{"compound": "PdLi2Br6", "space_group": "P-31m", "system": "two-dimensional crystal, 4 layers", "method": "r²SCAN+D3(BJ)", "energy of cleavage [J/m²]": 0.21}
{"compound": "CaMgP2Se6", "space_group": "R3", "system": "sheet, 2 layers", "method": "r²SCAN+rVV10", "energy of cleavage [J/m²]": 0.25}
{"compound": "TaHfS2Se2", "space_group": "Cm", "system": "two-dimensional crystal, 1 layer", "method": "rVV10", "energy of cleavage [J/m²]": 0.43}
{"compound": "AsSeCl", "space_group": "P21/m", "system": "two-dimensional crystal, 2 layers", "method": "rev-vdW-DF2", "energy of cleavage [J/m²]": 0.26}
{"compound": "In2ScSe4", "space_group": "R-3m", "system": "two-dimensional crystal, 1 layer", "method": "r²SCAN+D3(BJ)", "energy of cleavage [J/m²]": 0.29}
{"compound": "AlAsSiS", "space_group": "P3m1", "system": "sheet, 3 layers", "method": "HSE06+D3", "energy of cleavage [J/m²]": 0.25}
{"compound": "HgSnSe2", "space_group": "R3m", "system": "two-dimensional crystal, 2 layers", "method": "LDA", "energy of cleavage [J/m²]": 0.34}